Calculated properties

Within r2SCAN+rVV10, a tetragonal Ba2SnO4(001)/cubic Si(110) stack, coincidence cell 2 is found to have a work of separation W_sep of 1.03 J m-2, a minimum atom–atom distance between film and substrate of 1.66 Å and an interface dipole potential of -4.20 eV.
a hexagonal V2AlC(0001)/orthorhombic RuSb2(010) stack was studied in r2SCAN+rVV10 (remark: this method failed a lab check: work of separation), where its work of separation W_sep equals 2.91 J m-2.
Within r2SCAN+rVV10, a tetragonal ZnGeP2(100)/tetragonal CaHBr(001) stack is found to have a work of separation W_sep of 0.25 J m-2, a minimum atom–atom distance between film and substrate of 3.21 Å and an interface dipole potential of -0.27 eV.
diamond-structured C(001) with a Pt3Sn(111) overlayer was studied in r2SCAN+rVV10 (remark: this method failed its lab check), where its work of separation W_sep equals 3.32 J m-2, its W_ad (capped at 2γ_metal) equals 3.32 J m-2 and its equilibrium wetting angle θ_eq equals 20 degrees.